SrAg2SnSeS3 in P1 by r²SCAN and r²SCAN+rVV10 (remark: signs depend on the cell's orientation) => Pockels tensor component r61 -0.10 pm/V, Pockels tensor component r51 0.08 pm/V, Pockels tensor component r63 0.08 pm/V, Pockels tensor component r52 -0.07 pm/V, Pockels tensor component r12 0.05 pm/V, Pockels tensor component r33 -0.04 pm/V
Ga2NSb in Pmc21, at 2 GPa by r²SCAN => lowest q = 0 optical phonon frequency ν_opt (minus sign if imaginary) 38.76 cm-1
YIr3 in C2/m, (100) surface, 4.3 Å film by GGA-PBEsol => density of electronic states g(E) within roughly 0.2 eV on either side of the Fermi level 1.113 states/eV per atom
trigonal InGa₅N₅Sb in P3m1, no. 156 by r²SCAN+SOC => heat of formation -0.31 eV/atom
tetragonal LaPd₂ZnAl in I4̄m2, no. 119 by r²SCAN (remark: metallic, and in good metals electrons carry most of the heat) => B/G ratio 6.48, longitudinal elastic wave velocity (vl) 3.99 km/s, shear sound velocity 1.43 km/s, average acoustic velocity 1.62 km/s, TD 179 K, theoretical minimum κL 0.52 W/mK
tetragonal Ti₃Rh₄Ni in P4/mmm, no. 123 by LDA (remark: doubtful: the average over energy may be far from the value at the Fermi level itself, and can even change the other way) => density of electronic states g(E) within roughly 0.2 eV on either side of the Fermi level 0.579 states/eV per atom
orthorhombic Zr₂CuAl₄ in Cmcm, no. 63 by r²SCAN => 11 component of the elastic stiffness tensor in Voigt notation 215 GPa, 12 component of the elastic stiffness tensor in Voigt notation 60.5 GPa, 13 component of the elastic stiffness tensor in Voigt notation 92.6 GPa, 22 component of the elastic stiffness tensor in Voigt notation 219 GPa, 23 component of the elastic stiffness tensor in Voigt notation 68.6 GPa, 33 component of the elastic stiffness tensor in Voigt notation 202 GPa
monoclinic NaY₂AgSe₄ in P2/m, no. 10, at 4 GPa by GGA-PBEsol => volume per atom 22.3 A^3/atom
orthorhombic Ca₃In₂Ge₃ in Cmcm, no. 63 by r²SCAN => ρλ along the worst axis 68.8 ×10⁻¹⁶ Ω m²
inverse spinel MgIn₂S₄ in Imma, no. 74, on the r2SCAN structure by RPA => incompressibility 80 GPa
monoclinic HfPd₂Au₄ in C2/m, no. 12 by HSE => calculated electronic band gap 0.00 eV
triclinic Pr₆RuBr₁₀ in P1̄, no. 2, (001) surface plane, Br termination above Br, Br and Pr by r²SCAN+rVV10 => outward displacement of the outermost Br atoms relative to the slab centre 0.04 Å
tetragonal LiSr₂NTe in P4/mmm, no. 123 by r²SCAN => mh* (ab plane) 0.57 m_0, m*h,∥c 20 m_0
Hg3Zn3S2Se4 in P3m1 by r²SCAN => G_VRH 19.30 GPa, Young's modulus (Voigt–Reuss–Hill average) 52.16 GPa, second-order elastic constant C11 82.43 GPa, second-order elastic constant C12 45.17 GPa, second-order elastic constant C13 40.63 GPa
tetragonal MnPd₂Pt₉ in P4/mmm, no. 123 by r²SCAN => μ_0M_s 0.33 T, spin polarization P at the Fermi energy 7 %
P42/mnm ZnF2(100) on Fm-3m LaP(100), fit 2 by r²SCAN+rVV10 => ideal work of separation 1.02 J/m2, shortest nearest-neighbour distance across the interface 2.29 Å, interface dipole Δ 1.65 eV
monoclinic ordered Cs₀.₅Rb₀.₅AuBrF₂ in Cm, no. 8, on the lattice of CsRbAu2Cl2F4 by HSE => calculated direct band gap 2.238 eV
Mo₂B deposited on InP(110) by r²SCAN => interface energy E_int 1.48 J/m2
Mg2ZrIn4Sn in I4/mmm by r²SCAN => bandwidth of hyperbolic dispersion 0.00 eV, average interband ε₂ between 800 and 2500 nm 60
orthorhombic Ca₃Cu₇Ge₄ in Imm2, no. 44 by r²SCAN => real part of the dielectric function at 633 nm -3.7, imaginary part of the dielectric function at 633 nm 20
ScAlO3 perovskite in Pnma, Si on Al's site by DD-RSH-CAM (remark: further charges may be stable) => (+/0) donor level above the valence band 7.34 eV, (+/0) donor level below the conduction band 0.90 eV, (0/-) acceptor level above the valence band 8.06 eV, (0/-) acceptor level below the conduction band 0.18 eV
monoclinic Sr₂NdPaS₆ in P2₁/c, no. 14 by r²SCAN+rVV10 => effective electron mass in the a direction 34 m_0
rhombohedral Sc₈TiN₆ in R3̄, no. 148 by r²SCAN, with independent particles => optical constant k of the film at 365 nm 0.90, thin-film refractive index (n) at λ = 365 nm 1.93
triclinic Y₄Zr₃O₁₂ in P1̄, no. 2, Zr monovacancy (VZr), site 2i at 0.15 0.6 0.33 by r²SCAN with HSE06 band edges => no. of unpaired e⁻ (charge -2) 0.00, no. of unpaired e⁻ (charge -4) 0.00
Ta3Ga in I-4 by r²SCAN => density of states at the Fermi level 0.71 per eV per atom
Cu6Zn in R-3 by r²SCAN => heat of formation -0.04 eV/atom
Ca2SiSe4 in Ama2, at 300 K by r²SCAN+rVV10 => a-axis κph within one 100 nm crystallite 0.46 W/mK, b-axis lattice thermal conductivity of a single 100 nm grain 0.49 W/mK, c-axis κph within one 100 nm crystallite 0.55 W/mK
tetragonal YbMnIrGe₂ in I4̄m2, no. 119 by r²SCAN => size of the Ge NMR quadrupolar coupling CQ 25.6 MHz, highest zero-field quadrupole resonance frequency of the Ge nuclei 4.02 MHz
monoclinic ordered K₀.₅Li₁.₅O in P2₁/c, no. 14 by r²SCAN => m*_DOS (electrons) 0.60 m_0, Nc at 300 K 1.2e+19 cm^-3, ΔE to next CB 1.48 eV, mh* 5.2 m_0, hole density-of-states effective mass 6.5 m_0, effective density of states in the valence band at 300 K 4.2e+20 cm^-3
cubic La₂O₃, O monovacancy (VO) by DD-RSH-CAM => 0–0 transition energy for hole capture starting from charge state +1 3.93 eV, lattice relaxation energy for hole capture by the +1 charge state 0.81 eV, mean phonon energy of the q → q + 1 hole-capture transition with q = +1 49 meV, lower-bound Huang-Rhys factor for capture of a hole by the defect with charge +1 16.6, crossing-point barrier for nonradiative multiphonon hole capture by the center in charge state +1 2.99 eV, Eem (radiative h⁺ capture, initial charge +1) 3.12 eV
monoclinic LaFe₃Al₉ in C2/m, no. 12 by r²SCAN => Drude plasma frequency 3.26 eV, √⟨v_F²⟩ 4.29 ×10⁵ m/s, resistivity–mean free path product (ρλ) 21.8 ×10⁻¹⁶ Ω m², lowest plasma frequency ωp 2.92 eV, largest principal plasma frequency 3.85 eV, resistivity–mean free path product along the best axis 15.0 ×10⁻¹⁶ Ω m²
hexagonal Ca₃Ge₄ in P6₃/m, no. 176, H in an interstitial position (Hᵢ) by r²SCAN with HSE06 band edges (remark: further charges may be stable) => 0–0 transition energy for hole capture starting from charge state -1 0.42 eV, lattice relaxation energy for hole capture by the -1 charge state 0.08 eV, Eem (radiative h⁺ capture, initial charge -1) 0.34 eV, free-to-bound emission linewidth at 300 K (hole capture in charge state -1) 0.16 eV